DFT results

Formula	Space group	measured	Functional	Remark	Result
RbSn2Cl5	I4/mcm	-	r2SCAN+rVV10	-	ΔE_hull 0.0 meV/atom; cohesive energy (E_coh) 3.32 eV per atom; crystallographic density D_x 3.70 g cm⁻³; formation enthalpy with spin-orbit coupling -1.522 eV per atom
In2S3	I41/amd	cohesive energy = 3.45 eV per atom (heats of formation), density = 4.63 g/cm³	r²SCAN	-	ΔE_hull 0.0 meV/atom; cohesive energy (E_coh) 3.50 eV per atom; crystallographic density D_x 4.50 g cm⁻³
Li2SrNpBr8	P-1	-	r2SCAN+U	-	ΔE_hull 39 meV/atom; crystallographic density D_x 4.01 g cm⁻³
Ca8AuAs5	I-4	-	r2SCAN+rVV10	-	ΔE_hull 0.0 meV/atom; cohesive energy (E_coh) 3.95 eV per atom; crystallographic density D_x 4.19 g cm⁻³; formation enthalpy with spin-orbit coupling -1.313 eV per atom
YSeBr	Pmmn	-	r2SCAN+rVV10	-	ΔE_hull 0.0 meV/atom; cohesive energy (E_coh) 5.02 eV per atom; crystallographic density D_x 4.48 g cm⁻³
Cs3Rb4AgF8	C2/m	-	r²SCAN	-	ΔE_hull 53 meV/atom; cohesive energy (E_coh) 3.54 eV per atom; crystallographic density D_x 4.45 g cm⁻³
Ce2(C3H2O6)3·6H2O	R32	-	r2SCAN+rVV10	-	ΔE_hull 72 meV/atom; cohesive energy (E_coh) 4.90 eV per atom; crystallographic density D_x 2.32 g cm⁻³
CaNi2(PO4)2	R-3	-	r2SCAN+U	-	ΔE_hull 42 meV/atom; crystallographic density D_x 4.17 g cm⁻³
Rb3Fe2I8	P1	-	r2SCAN+U+rVV10	-	ΔE_hull 46 meV/atom; crystallographic density D_x 4.02 g cm⁻³; formation enthalpy with spin-orbit coupling -0.944 eV per atom
Ca2Mn(BO3)2	C2/m	-	r2SCAN+U	-	ΔE_hull 24 meV/atom; crystallographic density D_x 3.53 g cm⁻³
Bi2ZnS4	C2/m	-	r²SCAN	-	ΔE_hull 68 meV/atom; cohesive energy (E_coh) 3.07 eV per atom; crystallographic density D_x 6.09 g cm⁻³; formation enthalpy with spin-orbit coupling -0.427 eV per atom
Y3TeI7	P3m1	-	r2SCAN+rVV10	-	ΔE_hull 18 meV/atom; cohesive energy (E_coh) 3.95 eV per atom; crystallographic density D_x 4.77 g cm⁻³; formation enthalpy with spin-orbit coupling -1.598 eV per atom
RbCa2Ta3O10	P4/mmm	-	r²SCAN	-	ΔE_hull 38 meV/atom; cohesive energy (E_coh) 6.72 eV per atom; crystallographic density D_x 6.27 g cm⁻³; formation enthalpy with spin-orbit coupling -3.139 eV per atom
FrBaVSe4	P2_1/m	-	r2SCAN+rVV10	-	ΔE_hull 0.0 meV/atom; crystallographic density D_x 5.18 g cm⁻³; formation enthalpy with spin-orbit coupling -1.481 eV per atom
C17H11IN6	Cc	-	r2SCAN+rVV10	-	ΔE_hull 308 meV/atom; cohesive energy (E_coh) 5.23 eV per atom; crystallographic density D_x 1.66 g cm⁻³; formation enthalpy with spin-orbit coupling 0.116 eV per atom
Cs2TlMgCl5	Immm	-	r2SCAN+rVV10	-	ΔE_hull 67 meV/atom; cohesive energy (E_coh) 3.39 eV per atom; crystallographic density D_x 3.92 g cm⁻³; formation enthalpy with spin-orbit coupling -2.008 eV per atom
α-Ti(HAsO4)2·H2O	-	density = 3.34 g/cm³ (α)	r2SCAN+rVV10	-	ΔE_hull 0.0 meV/atom; cohesive energy (E_coh) 4.50 eV per atom; crystallographic density D_x 3.43 g cm⁻³
MnB2I8	C2/m	-	r2SCAN+U+rVV10	-	ΔE_hull 52 meV/atom; crystallographic density D_x 4.54 g cm⁻³; formation enthalpy with spin-orbit coupling -0.214 eV per atom
Sr2LaPuO6	P2_1/c	-	r2SCAN+U	-	ΔE_hull 3 meV/atom; crystallographic density D_x 6.71 g cm⁻³
TlHgUCl6	P-31c	-	r2SCAN+rVV10	-	ΔE_hull 122 meV/atom; cohesive energy (E_coh) 3.44 eV per atom; crystallographic density D_x 4.61 g cm⁻³; formation enthalpy with spin-orbit coupling -1.533 eV per atom
La(SO4)(OH)	P21/c	-	r²SCAN	-	ΔE_hull 0.0 meV/atom; cohesive energy (E_coh) 5.23 eV per atom; crystallographic density D_x 4.33 g cm⁻³
Ra2PI	R-3m	-	r2SCAN+rVV10	-	ΔE_hull 0.0 meV/atom; cohesive energy (E_coh) 3.66 eV per atom; crystallographic density D_x 5.81 g cm⁻³; formation enthalpy with spin-orbit coupling -1.567 eV per atom
Y4GeO8	Pnma	Y4GeO8 (phase not stated): density = 5.1 g/cm³	r²SCAN	-	ΔE_hull 0.0 meV/atom; cohesive energy (E_coh) 6.76 eV per atom; crystallographic density D_x 5.26 g cm⁻³
C10H16Ga2	P2_1/c	-	r2SCAN+rVV10	-	ΔE_hull 149 meV/atom; cohesive energy (E_coh) 4.34 eV per atom; crystallographic density D_x 1.81 g cm⁻³
RaPb(BO3)2	R-3	-	r²SCAN	-	ΔE_hull 0.0 meV/atom; cohesive energy (E_coh) 5.66 eV per atom; crystallographic density D_x 6.42 g cm⁻³; formation enthalpy with spin-orbit coupling -2.263 eV per atom
C15H19NO2S	P-1	-	r2SCAN+rVV10	-	ΔE_hull 183 meV/atom; cohesive energy (E_coh) 4.70 eV per atom; crystallographic density D_x 1.45 g cm⁻³
MnIn2TeO8	Cmmm	-	r2SCAN+U	-	ΔE_hull 94 meV/atom; crystallographic density D_x 6.37 g cm⁻³; formation enthalpy with spin-orbit coupling -1.618 eV per atom
KTl2AcBr6	P21/c	-	r2SCAN+rVV10	-	ΔE_hull 65 meV/atom; cohesive energy (E_coh) 3.52 eV per atom; crystallographic density D_x 5.18 g cm⁻³; formation enthalpy with spin-orbit coupling -1.643 eV per atom
KNdW2O8	C2/m	-	r²SCAN	4f levels left out	ΔE_hull 0.0 meV/atom; crystallographic density D_x 6.73 g cm⁻³; formation enthalpy with spin-orbit coupling -2.732 eV per atom
BaCaPb	Pnma	-	r²SCAN	-	ΔE_hull 0.0 meV/atom; cohesive energy (E_coh) 3.10 eV per atom; crystallographic density D_x 5.47 g cm⁻³; formation enthalpy with spin-orbit coupling -0.800 eV per atom
Fe2PtAl3	P4/mmm	-	r²SCAN	-	ΔE_hull 132 meV/atom; cohesive energy (E_coh) 4.76 eV per atom; crystallographic density D_x 8.31 g cm⁻³; formation enthalpy with spin-orbit coupling -0.454 eV per atom
CsFeScS3	Cmcm	-	r²SCAN	-	ΔE_hull 22 meV/atom; cohesive energy (E_coh) 4.58 eV per atom; crystallographic density D_x 3.65 g cm⁻³